Simulation summary

| formula | space group | theory | result |
|---|---|---|---|
| Y2Pd4ZnSn3 | #115 | DFT (r2SCAN) | imaginary part of the dielectric constant due to interband transitions at 0.5 eV 93; imaginary part of the dielectric constant due to interband transitions at 0.75 eV 42; imaginary part of the dielectric constant due to interband transitions at 1 eV 27; imaginary part of the dielectric constant due to interband transitions at 1.25 eV 18; imaginary part of the dielectric constant due to interband transitions at 1.5 eV 13; imaginary part of the dielectric constant due to interband transitions at 2 eV 8.6 |
| Sr2Au8Bi | C2/m | DFT (r2SCAN) | imaginary part of the dielectric constant due to interband transitions at 3 eV 7.9; imaginary part of the dielectric constant due to interband transitions at 5 eV 5.2 |
| Sc6InS4 | #63 | DFT (r2SCAN) | imaginary part of the dielectric constant due to interband transitions at 3 eV 6.5; imaginary part of the dielectric constant due to interband transitions at 5 eV 5.8 |
| ScRh6Si4 | #187 | DFT (r2SCAN) | imaginary part of the dielectric constant due to interband transitions at 3 eV 14; imaginary part of the dielectric constant due to interband transitions at 5 eV 9.8 |
| YIrSbO | #129 | DFT (r2SCAN) | imaginary part of the dielectric constant due to interband transitions at 3 eV 8.0; imaginary part of the dielectric constant due to interband transitions at 5 eV 9.5 |
| Mg2IrGe | #194 | DFT (r2SCAN) | imaginary part of the dielectric constant due to interband transitions at 0.5 eV 1.3; imaginary part of the dielectric constant due to interband transitions at 0.75 eV 2.6; imaginary part of the dielectric constant due to interband transitions at 1 eV 14; imaginary part of the dielectric constant due to interband transitions at 1.25 eV 18; imaginary part of the dielectric constant due to interband transitions at 1.5 eV 13; imaginary part of the dielectric constant due to interband transitions at 2 eV 14 |
| MoPd6Ag | #123 | DFT (r2SCAN) | imaginary part of the dielectric constant due to interband transitions at 3 eV 17; imaginary part of the dielectric constant due to interband transitions at 5 eV 5.6 |
| BaIr4Sn6 | #121 | DFT (r2SCAN) | imaginary part of the dielectric constant due to interband transitions at 0.5 eV 15; imaginary part of the dielectric constant due to interband transitions at 0.75 eV 7.2; imaginary part of the dielectric constant due to interband transitions at 1 eV 8.2; imaginary part of the dielectric constant due to interband transitions at 1.25 eV 8.0; imaginary part of the dielectric constant due to interband transitions at 1.5 eV 7.5; imaginary part of the dielectric constant due to interband transitions at 2 eV 16 |
| ScPt2Ga | #194 | DFT (r2SCAN) | imaginary part of the dielectric constant due to interband transitions at 3 eV 14; imaginary part of the dielectric constant due to interband transitions at 5 eV 7.2 |
| Cr2MnSi | #71 | DFT (r2SCAN) | imaginary part of the dielectric constant due to interband transitions at 0.5 eV 35; imaginary part of the dielectric constant due to interband transitions at 0.75 eV 20; imaginary part of the dielectric constant due to interband transitions at 1 eV 21; imaginary part of the dielectric constant due to interband transitions at 1.25 eV 24; imaginary part of the dielectric constant due to interband transitions at 1.5 eV 26; imaginary part of the dielectric constant due to interband transitions at 2 eV 33 |
| NdB2C2 | P4/mbm | DFT (r2SCAN) | imaginary part of the dielectric constant due to interband transitions at 0.5 eV 14; imaginary part of the dielectric constant due to interband transitions at 0.75 eV 12; imaginary part of the dielectric constant due to interband transitions at 1 eV 4.3; imaginary part of the dielectric constant due to interband transitions at 1.25 eV 2.2; imaginary part of the dielectric constant due to interband transitions at 1.5 eV 1.8; imaginary part of the dielectric constant due to interband transitions at 2 eV 5.1 |
| La2SnN | #66 | r2SCAN+rVV10 | imaginary part of the dielectric constant due to interband transitions at 0.5 eV 34; imaginary part of the dielectric constant due to interband transitions at 0.75 eV 19; imaginary part of the dielectric constant due to interband transitions at 1 eV 26; imaginary part of the dielectric constant due to interband transitions at 1.25 eV 16; imaginary part of the dielectric constant due to interband transitions at 1.5 eV 13; imaginary part of the dielectric constant due to interband transitions at 2 eV 8.4 |
| Eu5Bi3 | P63/mcm | r2SCAN+rVV10 | imaginary part of the dielectric constant due to interband transitions at 0.5 eV 16; imaginary part of the dielectric constant due to interband transitions at 0.75 eV 13; imaginary part of the dielectric constant due to interband transitions at 1 eV 9.4; imaginary part of the dielectric constant due to interband transitions at 1.25 eV 7.5; imaginary part of the dielectric constant due to interband transitions at 1.5 eV 8.3; imaginary part of the dielectric constant due to interband transitions at 2 eV 8.9 |
| ZrTi5Mn4 | #123 | DFT (r2SCAN) | imaginary part of the dielectric constant due to interband transitions at 3 eV 21; imaginary part of the dielectric constant due to interband transitions at 5 eV 9.6 |
| YRuRhB2 | #119 | DFT (r2SCAN) | imaginary part of the dielectric constant due to interband transitions at 3 eV 12; imaginary part of the dielectric constant due to interband transitions at 5 eV 8.4 |
| Pd6S | #163 | DFT (r2SCAN) | imaginary part of the dielectric constant due to interband transitions at 3 eV 12; imaginary part of the dielectric constant due to interband transitions at 5 eV 4.8 |
| AgNiF2 | #166 | r2SCAN+U+rVV10 | imaginary part of the dielectric constant due to interband transitions at 3 eV 0.79; imaginary part of the dielectric constant due to interband transitions at 5 eV 2.5 |
| ScMgRuPd | #99 | DFT (r2SCAN) | imaginary part of the dielectric constant due to interband transitions at 3 eV 13; imaginary part of the dielectric constant due to interband transitions at 5 eV 10 |
| Sr2Pd5Si4 | Cmce | DFT (r2SCAN) | imaginary part of the dielectric constant due to interband transitions at 3 eV 7.7; imaginary part of the dielectric constant due to interband transitions at 5 eV 6.6 |
| Y3Ir2Ga9 | #71 | DFT (r2SCAN) | imaginary part of the dielectric constant due to interband transitions at 0.5 eV 31; imaginary part of the dielectric constant due to interband transitions at 0.75 eV 26; imaginary part of the dielectric constant due to interband transitions at 1 eV 24; imaginary part of the dielectric constant due to interband transitions at 1.25 eV 30; imaginary part of the dielectric constant due to interband transitions at 1.5 eV 32; imaginary part of the dielectric constant due to interband transitions at 2 eV 31 |
| La2NiGe3 | P6/mmm | DFT (r2SCAN) | imaginary part of the dielectric constant due to interband transitions at 0.5 eV 25; imaginary part of the dielectric constant due to interband transitions at 0.75 eV 14; imaginary part of the dielectric constant due to interband transitions at 1 eV 18; imaginary part of the dielectric constant due to interband transitions at 1.25 eV 21; imaginary part of the dielectric constant due to interband transitions at 1.5 eV 31; imaginary part of the dielectric constant due to interband transitions at 2 eV 20 |
| Ti5ZnIn4 | #123 | DFT (r2SCAN) | imaginary part of the dielectric constant due to interband transitions at 3 eV 11; imaginary part of the dielectric constant due to interband transitions at 5 eV 17 |
| ScHfFeCo | #216 | DFT (r2SCAN) | imaginary part of the dielectric constant due to interband transitions at 3 eV 17; imaginary part of the dielectric constant due to interband transitions at 5 eV 11 |
| Sc3Ru | #71 | DFT (r2SCAN) | imaginary part of the dielectric constant due to interband transitions at 3 eV 14; imaginary part of the dielectric constant due to interband transitions at 5 eV 7.7 |